Computed values

We ran r2SCAN on ZnO (zinc oxide) (space group P4₂/mmc) and found that its unit cell volume is 47.29 Å³ and its number of formula units Z is 2.
We ran SevenNet-l3i5 (machine-learned potential) on AlO₆PSc₂ (space group R3) and found that its unit cell volume (hexagonal axes) is 348.5 Å³ and its number of atoms in the cell is 30.
When As₃GeP₂Zr₆ (space group C2/m) is calculated with r2SCAN, the unit cell volume is 474.0 Å³, the number of atoms in the cell is 24 and the volume per atom is 19.75 Å³.
When IrCu₆ intermetallic (space group R-3m) is calculated with PBEsol, the unit cell volume (hexagonal axes, 21 atoms) is 249.5 Å³.